Calculated properties

[PBEsol+DMFT] ZrTaNi2Ge4 in P4mm: γ = 19.352 mJ/(mol K²)
[PBEsol+DMFT] ScRhAuSn in I-4m2, no. 119: γ = 5.328 mJ/(mol K²)
[PBEsol+DMFT] MoIrCo2 in Amm2: γ = 17.000 mJ/(mol K²)
[PBEsol+DMFT] Y2CoMnCSi2 in Cm, -3% uniaxial strain along [001]: γ = 6.461 mJ/(mol K²)